β-trisilicon tetranitride, carbon incorporated on the silicon sublattice adjacent to magnesium incorporated on the silicon sublattice by HSE06 → metastable E(2-/3-) - E_VBM 5.01 eV, metastable E_CBM - E(2-/3-) 0.76 eV